Calculated properties

When TlTmSe2 (R-3m, no. 166) is calculated with r2SCAN+rVV10 and r2SCAN, the strongest infrared line is 128 cm-1, the strongest infrared line's intensity is 625 km/mol, the total infrared intensity is 968 km/mol and the highest polar longitudinal frequency is 202 cm-1.
When AuCu2VSe4 (P-42m, no. 111) is calculated with HSE, the calculated smallest direct gap is 1.759 eV.
We ran r²SCAN on the IrIn3(001) surface (P42/mnm, no. 136) (In-terminated, with IrIn beneath) and found that its work function is 4.42 eV.
We ran r²SCAN on Ti5Al2Sn (I4/mmm, no. 139) (remark: With all its spins parallel, the crystal lies 3.0 meV per spin above this order in r2SCAN, which is far less than in the model. So its spins don't follow the model, and none of these values can be relied on) and found that its Curie Weiss temperature is -57 K.
We ran r²SCAN on Ho3Ni6Al2 (Im-3m, no. 229) and found that its plasma frequency is 2.21 eV, its rms Fermi velocity is 2.37 ×10⁵ m/s and its resistivity times mean free path is 27.8 ×10⁻¹⁶ Ω m².
When C5H10ClNO (P212121, no. 19) is calculated with r2SCAN+rVV10, the hole mass (along b) is 14 m_e, the hole mass (along a) is 32 m_e and the hole mass (along c) is 44 m_e.
We ran r²SCAN on ScCu2O4 (I41/a) (on the lattice of GdCu2O4) and found that its net magnetic moment is 0.14 μB per atom.
When the MgZr3(321) surface (Pm-3n, no. 223) is calculated with r²SCAN, the surface energy is 1.62 J/m².